formula	symmetry	method	remark	result
La2MnO4	I4/mmm	r²SCAN+rVV10	the magnetic order is undecided	magnetic moment per formula unit 4.58 μB
Nb4Co3O13	R3m, #160	r²SCAN	another spin order may be lower	magnetic moment 9.0 μB/formula unit
RhEr4Te3	P2/c, #13	r²SCAN+rVV10	4f moments left out	magnetic moment 0.00 μB/formula unit
RhPd3ZnIn3	R-3m	r²SCAN	-	magnetic moment 0.00 μB/formula unit
C16H30N2NiO10	P-1, #2	r²SCAN+rVV10	-	total spin moment 2.00 μB per formula unit
ScYS3	Fddd, #70	r²SCAN	-	total magnetic moment 0.00 μB/formula unit
Al4NiGd	Cmcm, #63	PBE+U	-	total spin moment 0.00 μB/formula unit
PuRbF5	C2/c, #15	r²SCAN	-	magnetic moment 4.00 μB/formula unit
VAlO4	P-1, #2	r²SCAN	-	magnetic moment 0.00 μB per formula unit
Fe2ReSi	Fm-3m, #225	HSE06	another spin order may be lower	total spin moment 2.93 μB/formula unit
GaInMo2O6	Pm, #6	N12-SX	another spin order may be lower	total magnetic moment 4.0 μB per formula unit
MnRuSn4	I422	r²SCAN	the magnetic order is undecided	magnetic moment per formula unit 0.00 μB
Si2As4O9F2	C2, #5	GGA-PBE	-	total magnetic moment per formula unit 0.00 μB
Ir2WScB2	P-62m, #189	r²SCAN	-	total spin moment 0.00 μB/formula unit
PuRbBr3	Pnma, #62	r²SCAN+U	-	magnetic moment per formula unit 6.0 μB
Ni2Po2Cl	I4/mmm, #139	r²SCAN	the magnetic order is undecided	magnetic moment 0.00 μB/formula unit
PbTlRh4Y2	R-3m, #166	r²SCAN	-	net moment 0.8 μB/formula unit
TiNi2BiO6	R3, #146	r²SCAN+U+rVV10	the magnetic order is undecided	total magnetic moment per formula unit 0.00 μB
ZnPt2Ni	P4/mmm, #123	r²SCAN	-	total spin moment 1.22 μB/formula unit
Li3CuSbO5	P-1	r²SCAN	-	magnetic moment 0.00 μB/formula unit
NiIrPt	P4mm	r²SCAN	-	magnetic moment per formula unit 0.00 μB
NaFeO2	Fd-3m	r²SCAN+U	-	magnetic moment per formula unit 0.00 μB
cubic SrRuO3	Pm-3m	GGA-PBEsol	-	net moment 1.67 μB/formula unit
TlCu3Se2	C2/m	r²SCAN+rVV10	-	total spin moment 0.00 μB per formula unit